formula	symmetry	system	theory	density of states within about 0.4 eV of the Fermi level [states/eV per atom]
In4Ba3Ge2	No. 12	neutral In vacancy (next to 1 Ge and 2 In), 27-atom simulation cell	PBEsol	0.415